| Compound | Space group | Method | Shear modulus μ [GPa] | Young's modulus [GPa] | Transverse contraction ratio | Density [g cm⁻³] | Bulk modulus [GPa] | AU |
|---|---|---|---|---|---|---|---|---|
| YRhZn11 | C2/m | r²SCAN | 49.3 | 128 | 0.29 | 7.68 | 103 | 0.42 |
| SrPtIn5 intermetallic | #123 | r²SCAN | 29.8 | 76.3 | 0.28 | 8.18 | 57.6 | 0.16 |